First-principles data

Formula	Space group	System	Theory	Remark	Result	measured
monoclinic VHf2S2Se4	C2	-	r2SCAN+SOC	-	magnetic moment 0.12 μB per atom	-
monoclinic ordered In0.25Ga0.25Al0.5P0.5Sb0.5	P2	-	LDA	-	volume 25.0 Å³ per atom	-
defect chalcopyrite ZnAl2Se4	-	Si_Al center, Wyckoff position 2c at (0, 0.5, 0.25)	DD-RSH-CAM	-	transition level above valence band (+1/-1) 3.15 eV; transition level below conduction band (+1/-1) 0.76 eV	-
orthorhombic InSbTe3	Pnma	-	r2SCAN + spin-orbit coupling	-	r2SCAN gap with the coupling 0.52 eV	-
monoclinic MnGa2O4	C2/m	-	r2SCAN+U	-	energy above hull 97 meV/atom; density 5.68 g/cm³	-
KCN	Pmmn	+6.75% shear strain between [001] and [100]	HSE06+BSE	-	binding energy of the lowest direct exciton 3.162 eV; energy of the lowest bright exciton 3.837 eV; refractive index at 589 nm with excitons 1.557	unstrained KCN (Fm-3m): refractive index = 1.41 (single crystal, at 589 nm, 298 K)
NbTe	P63/mmc	-	PET-MAD-S 1.6 (machine-learned potential)	without LO-TO splitting	highest zone-center phonon 203 cm⁻¹	-
monoclinic Sr2GaSnN	P2_1/m	-	r2SCAN+rVV10	-	elastic constant (C44) 32.0 GPa; elastic constant (C55) 28.6 GPa; elastic constant (C66) 34.6 GPa; elastic constant (C15) 7.5 GPa; elastic constant (C25) 1.6 GPa; elastic constant (C35) 7.3 GPa	-
tetragonal Tb2O2Te	I4/mmm	n-type carriers	r2SCAN + spin-orbit coupling	-	Seebeck coefficient at 600 K (doping 1e+18 per cm³) -702 μV/K; Seebeck coefficient at 600 K (doping 1e+19 per cm³) -504 μV/K; Seebeck coefficient at 600 K (doping 1e+20 per cm³) -305 μV/K; Seebeck coefficient at 600 K (doping 1e+21 per cm³) -106 μV/K	-
Sr2Si5N8	Cc	(11-1) surface	r2SCAN	may be polar	surface energy 1.98 J/m²	-
tetragonal Ti6CoNi	I4/mmm	-	r2SCAN	-	shear modulus 60.4 GPa; Young's modulus 156 GPa; Poisson ratio 0.29; density 5.53 g/cm³; hydrostatic bulk modulus 124 GPa; universal anisotropy index 0.76	-
orthorhombic Fe5Ga2B2	Cmce	-	r2SCAN	-	nearest neighbours (B–B) 1.80 Å; nearest neighbours (Fe–B) 2.13 Å; nearest neighbours (Fe–Ga) 2.54 Å	-